Simulation summary

formula & symmetry & system & theory & remark & result & lab value \\
\hline
NbVRu & No. 107 & - & PBEsol+DMFT & - & electronic specific-heat coefficient γ 6.666 mJ/(mol K²) & - \\
In3Sn & I4/mmm & - & DFT (r2SCAN) & - & cohesive energy 2.55 eV atom⁻¹; electronic density of states at the Fermi level N(E$_F$) 0.45 per eV per atom; bare linear specific-heat coefficient γ$_b$ 4.28 mJ/(mol K²); ρ 7.22 g/cm³; E$_{form}$ (SOC) 0.063 eV atom⁻¹ & - \\
Ti$_4$Ni$_2$O & No. 227 & - & r2SCAN, harmonic & - & r²SCAN-calculated S$_{vib}$ at 298 K 170.8 J/(mol K); r2SCAN wavenumber of the highest optical mode at Γ excluding the non-analytical term 480 cm-1; r2SCAN imaginary soft-mode frequency (most negative value, 0 if none) 0 cm-1; r2SCAN frequency of the lowest optical mode at Γ (negative values denote imaginary frequencies) 117 cm-1; ⟨ω$_{ph}$⟩ (r2SCAN) 248 cm-1; zero-point energy (r2SCAN) 46.1 meV per atom & - \\
Ag$_2$In$_4$Sn & No. 8 & - & DFT (r2SCAN) & - & distance to the convex hull 119 meV per atom; cohesive energy 2.59 eV atom⁻¹; electronic density of states at the Fermi level N(E$_F$) 0.41 per eV per atom; bare linear specific-heat coefficient γ$_b$ 6.72 mJ/(mol K²); ρ 7.49 g/cm³; E$_{form}$ (SOC) 0.062 eV atom⁻¹ & - \\
NbW2AlN4 & P3m1 & - & PBEsol+DMFT & - & electronic specific-heat coefficient γ 8.688 mJ/(mol K²) & - \\
DyAu2Si2 & I4/mmm & - & DFT (r2SCAN) & 4f levels left out & distance to the convex hull 7 meV per atom; electronic density of states at the Fermi level N(E$_F$) 0.23 per eV per atom; bare linear specific-heat coefficient γ$_b$ 2.70 mJ/(mol K²); ρ 11.13 g/cm³; E$_{form}$ (SOC) -0.596 eV atom⁻¹ & - \\
Ba8Bi5Se & I-4 & - & r2SCAN+rVV10 & - & distance to the convex hull 9 meV per atom; cohesive energy 3.72 eV atom⁻¹; electronic density of states at the Fermi level N(E$_F$) 0.64 per eV per atom; bare linear specific-heat coefficient γ$_b$ 21.0 mJ/(mol K²); ρ 6.40 g/cm³; E$_{form}$ (SOC) -1.356 eV atom⁻¹ & - \\
La$_4$CuGa$_3$ & No. 123 & - & DFT (r2SCAN) & - & distance to the convex hull 80 meV per atom; cohesive energy 4.00 eV atom⁻¹; electronic density of states at the Fermi level N(E$_F$) 0.68 per eV per atom; bare linear specific-heat coefficient γ$_b$ 12.80 mJ/(mol K²); ρ 6.56 g/cm³ & - \\
Ti4CuAl3 & Pmma & - & DFT (r2SCAN) & - & distance to the convex hull 42 meV per atom; cohesive energy 4.52 eV atom⁻¹; electronic density of states at the Fermi level N(E$_F$) 0.52 per eV per atom; bare linear specific-heat coefficient γ$_b$ 9.76 mJ/(mol K²); ρ 4.44 g/cm³ & - \\
Ba2Ni3O8 & C2/m & - & r2SCAN+U & - & entropy of lattice vibrations at 50 K 20 J/(mol K); entropy of lattice vibrations at 100 K 62 J/(mol K); entropy of lattice vibrations at 200 K 157 J/(mol K); entropy of lattice vibrations at 298 K 243 J/(mol K); entropy of lattice vibrations at 600 K 436 J/(mol K); entropy of lattice vibrations at 1000 K 593 J/(mol K) & - \\
BaRhCuSb$_2$ & No. 129 & - & DFT (r2SCAN) & - & distance to the convex hull 24 meV per atom; cohesive energy 3.98 eV atom⁻¹; electronic density of states at the Fermi level N(E$_F$) 0.45 per eV per atom; bare linear specific-heat coefficient γ$_b$ 5.25 mJ/(mol K²); ρ 7.73 g/cm³; E$_{form}$ (SOC) -0.687 eV atom⁻¹ & - \\
HfZr$_2$Ni$_2$Pd$_2$As$_4$ & No. 6 & - & DFT (r2SCAN) & - & distance to the convex hull 28 meV per atom; cohesive energy 5.11 eV atom⁻¹; electronic density of states at the Fermi level N(E$_F$) 0.12 per eV per atom; bare linear specific-heat coefficient γ$_b$ 3.1 mJ/(mol K²); ρ 8.77 g/cm³; E$_{form}$ (SOC) -0.861 eV atom⁻¹ & - \\
Co$_{11}$Ni$_4$ & No. 136 & - & DFT (r2SCAN) & - & distance to the convex hull 84 meV per atom; cohesive energy 4.64 eV atom⁻¹; electronic density of states at the Fermi level N(E$_F$) 0.85 per eV per atom; bare linear specific-heat coefficient γ$_b$ 30.0 mJ/(mol K²); ρ 9.03 g/cm³ & - \\
Ni$_4$PdPt$_3$ & No. 139 & - & PBEsol+DMFT & - & electronic specific-heat coefficient γ 63.640 mJ/(mol K²) & - \\
Ba$_6$AuZn$_2$N & No. 14 & - & DFT (r2SCAN) & - & distance to the convex hull 57 meV per atom; cohesive energy 2.70 eV atom⁻¹; electronic density of states at the Fermi level N(E$_F$) 0.56 per eV per atom; bare linear specific-heat coefficient γ$_b$ 13.2 mJ/(mol K²); ρ 5.04 g/cm³; E$_{form}$ (SOC) -0.360 eV atom⁻¹ & - \\
PdPtAs$_4$ & No. 14 & - & DFT (PBEsol) & - & coefficient of linear expansion at 300 K averaged over the three principal axes 7.862 10⁻⁶/K; Grüneisen constant γ at 300 K 1.550; C$_P$(T = 300 K) 141.06 J/(mol K); entropy S at T = 298.15 K 180.96 J/(mol K) & - \\
ScRh$_3$Ge$_2$ & No. 194 & - & DFT (r2SCAN) & - & distance to the convex hull 9 meV per atom; cohesive energy 5.52 eV atom⁻¹; electronic density of states at the Fermi level N(E$_F$) 0.32 per eV per atom; bare linear specific-heat coefficient γ$_b$ 4.50 mJ/(mol K²); ρ 9.12 g/cm³ & - \\
HgIrBr$_6$ & No. 12 & - & r2SCAN+rVV10 & - & distance to the convex hull 55 meV per atom; cohesive energy 2.50 eV atom⁻¹; electronic density of states at the Fermi level N(E$_F$) 0.33 per eV per atom; bare linear specific-heat coefficient γ$_b$ 6.32 mJ/(mol K²); ρ 6.33 g/cm³; E$_{form}$ (SOC) -0.350 eV atom⁻¹ & - \\
CaIr$_2$Si & No. 141 & - & DFT (r2SCAN) & - & distance to the convex hull 12 meV per atom; cohesive energy 6.08 eV atom⁻¹; electronic density of states at the Fermi level N(E$_F$) 0.36 per eV per atom; bare linear specific-heat coefficient γ$_b$ 3.40 mJ/(mol K²); ρ 10.41 g/cm³; E$_{form}$ (SOC) -0.809 eV atom⁻¹ & - \\
PtAs$_2$ & No. 15 & - & PET-OMAD-S (machine-learned potential) & - & softest optical mode frequency at q = 0 (negative if unstable) 54.78 cm-1; coefficient of linear expansion at 300 K averaged over the three principal axes 5.036 10⁻⁶/K; Grüneisen constant γ at 300 K 0.606; C$_P$(T = 300 K) 69.99 J/(mol K); entropy S at T = 298.15 K 101.70 J/(mol K) & - \\
NbIrSi & No. 216 & - & PET-OMAD-S (machine-learned potential) & - & softest optical mode frequency at q = 0 (negative if unstable) 226.3 cm-1; coefficient of linear expansion at 300 K averaged over the three principal axes 7.365 10⁻⁶/K; Grüneisen constant γ at 300 K 1.869; C$_P$(T = 300 K) 68.79 J/(mol K); entropy S at T = 298.15 K 84.69 J/(mol K) & - \\
Zr$_3$Co$_2$Cu$_3$ & No. 189 & uniaxial strain ε = -1.5% along [0001] & PBEsol+DMFT & - & electronic specific-heat coefficient γ 20.560 mJ/(mol K²) & - \\
Mg$_4$Sn & No. 74 & - & DFT (r2SCAN) & - & distance to the convex hull 132 meV per atom; cohesive energy 2.04 eV atom⁻¹; electronic density of states at the Fermi level N(E$_F$) 0.36 per eV per atom; bare linear specific-heat coefficient γ$_b$ 4.20 mJ/(mol K²); ρ 3.18 g/cm³; E$_{form}$ (SOC) -0.023 eV atom⁻¹ & - \\
Sr$_2$BiGaS$_5$ & No. 36 & - & r2SCAN+rVV10 & - & entropy of lattice vibrations at 50 K 36.9 J/(mol K); entropy of lattice vibrations at 100 K 108.0 J/(mol K); entropy of lattice vibrations at 200 K 224.1 J/(mol K); entropy of lattice vibrations at 298 K 305.1 J/(mol K); entropy of lattice vibrations at 600 K 455.4 J/(mol K); entropy of lattice vibrations at 1000 K 568.8 J/(mol K) & - \\
NbIr$_7$ & No. 225 & - & DFT (r2SCAN) & - & distance to the convex hull 43 meV per atom; cohesive energy 7.34 eV atom⁻¹; electronic density of states at the Fermi level N(E$_F$) 0.77 per eV per atom; bare linear specific-heat coefficient γ$_b$ 14.40 mJ/(mol K²); ρ 20.56 g/cm³; E$_{form}$ (SOC) -0.297 eV atom⁻¹ & - \\
NbTe$_2$ & No. 187 & - & r2SCAN+rVV10 & - & distance to the convex hull 0.0 meV per atom; cohesive energy 4.47 eV atom⁻¹; electronic density of states at the Fermi level N(E$_F$) 0.43 per eV per atom; bare linear specific-heat coefficient γ$_b$ 3.00 mJ/(mol K²); ρ 7.01 g/cm³; E$_{form}$ (SOC) -0.539 eV atom⁻¹ & NbTe2 (C2/m): Sommerfeld coefficient = 3 mJ/(mol K²); NbTe2 (hexagonal): density = 7.6 g/cm³ (298 K) \\
La2ScAu3Ge4 & P-4m2 & - & DFT (r2SCAN) & - & distance to the convex hull 75 meV per atom; cohesive energy 4.51 eV atom⁻¹; electronic density of states at the Fermi level N(E$_F$) 0.23 per eV per atom; bare linear specific-heat coefficient γ$_b$ 5.4 mJ/(mol K²); ρ 9.26 g/cm³; E$_{form}$ (SOC) -0.766 eV atom⁻¹ & - \\
tetragonal As$_2$O$_5$ & - & - & DFT (r2SCAN) & - & entropy of lattice vibrations at 50 K 5.6 J/(mol K); entropy of lattice vibrations at 100 K 22.4 J/(mol K); entropy of lattice vibrations at 200 K 66.5 J/(mol K); entropy of lattice vibrations at 298 K 107.8 J/(mol K); entropy of lattice vibrations at 600 K 205.1 J/(mol K); entropy of lattice vibrations at 1000 K 287.7 J/(mol K) & As2O5 (P212121): standard entropy = 105 J/(mol K) (298 K) \\
ScPdZnIn & No. 216 & - & DFT (r2SCAN) & - & distance to the convex hull 27 meV per atom; cohesive energy 3.62 eV atom⁻¹; electronic density of states at the Fermi level N(E$_F$) 0.40 per eV per atom; bare linear specific-heat coefficient γ$_b$ 3.76 mJ/(mol K²); ρ 7.85 g/cm³ & - \\
FeSnAl & No. 107 & in the unit cell of FeGaAl & PBEsol+DMFT & - & electronic specific-heat coefficient γ 14.568 mJ/(mol K²) & - \\
Ti$_2$TaSb & No. 40 & - & DFT (r2SCAN) & - & distance to the convex hull 83 meV per atom; cohesive energy 5.30 eV atom⁻¹; electronic density of states at the Fermi level N(E$_F$) 0.84 per eV per atom; bare linear specific-heat coefficient γ$_b$ 7.92 mJ/(mol K²); ρ 9.22 g/cm³; E$_{form}$ (SOC) -0.330 eV atom⁻¹ & - \\
Rb$_2$MnF$_6$ & No. 225 & - & r2SCAN+U & - & heat capacity at constant volume (50 K) 67.5 J/(mol K); heat capacity at constant volume (100 K) 112.5 J/(mol K); heat capacity at constant volume (200 K) 163.8 J/(mol K); heat capacity at constant volume (298 K) 189.0 J/(mol K); heat capacity at constant volume (600 K) 214.2 J/(mol K); heat capacity at constant volume (1000 K) 220.5 J/(mol K) & - \\